* RhNiZnGa (F-43m): OFR2 volume of the unit cell 200.3 Å³, number of atoms in the cell 16, volume per atom 12.52 Å³
* kieserite-type FeH2O5S: PBEsol (remark: not the ground state) volume of the conventional unit cell 362.8 Å³, number of atoms in the cell 36
* MnRu3Sn6 (P-4c2): PBE cell volume V 390.8 Å³, number of atoms in the cell 20
* Hf2Ni2Sn (Pm): r²SCAN cell volume (20 atoms) 356.4 Å³
* Bi2CuInO6 (C2/m): r²SCAN+rVV10 conventional cell volume (Z = 2) 269.2 Å³, volume per atom 13.46 Å³
* As6Mo2SnSr (P-1): r²SCAN cell volume V 1717 Å³, number of formula units Z 8, volume per atom 21.46 Å³
* Rb2GeSe3 (C2/m): PBE conventional cell volume (24 atoms) 882.2 Å³
* AgCrTe2 (Cm): PBEsol (remark: not the ground state) cell volume (8 atoms) 197.2 Å³
* In4PtRhSr2 (Amm2): r²SCAN unit cell volume 390.1 Å³, number of formula units Z 2
* C3Ge2 (R3m): LDA unit cell volume (hexagonal axes) 309.9 Å³, number of formula units Z 6, volume per atom 10.33 Å³
* silicon dioxide (SiO2) (C222_1): MACE-MPA-0+D3(BJ) (machine-learned potential) unit cell volume 354.5 Å³, number of atoms in the cell 24
* SmBiO2Br2 (P4mm): CHGNet 0.3.0 (machine-learned potential) (remark: doubtful: it relaxed to a cell whose proportions differ from the given one's by over 8%) conventional cell volume 145.2 Å³, number of formula units Z 1
* Ba2O6PdW (Fm-3m): PBE unit cell volume (Z = 4) 576.0 Å³
* MgZr2Zn (P4mm): HSEsol+SOC cell volume 81.06 Å³, number of formula units Z 1, volume per atom 20.27 Å³
* Pb2NCl (R-3m): LDA volume of the unit cell (hexagonal axes, Z = 3) 257.5 Å³
* CdZnO2 (P3m1): PBEsol volume of the unit cell 55.75 Å³, number of formula units Z 1
* As4IO6Rb (P6/mmm): r²SCAN+rVV10 volume of the conventional unit cell (Z = 1) 222.6 Å³, volume per atom 18.55 Å³
* Sn2Sr (P-3m1): r²SCAN volume of the unit cell (3 atoms) 99.33 Å³
* LiGeBO4 (I-4): r²SCAN cell volume (Z = 2) 139.7 Å³
* B2 RhY (Pm-3m): revPBE unit-cell volume (2 atoms) 41.27 Å³
* As2SrZn2 (P-3m1): r²SCAN unit cell volume 111.9 Å³, number of formula units Z 1, volume per atom 22.37 Å³
* Mn6PtGa (P4/mmm): r²SCAN unit cell volume (8 atoms) 116.3 Å³, volume per atom 14.54 Å³
* TaNi4Ga (C2/m): MACE-MPA-0 (machine-learned potential) volume of the conventional unit cell 149.9 Å³, number of formula units Z 2, volume per atom 12.49 Å³
* PbFCl-type ClOPm: r²SCAN cell volume V (6 atoms) 109.3 Å³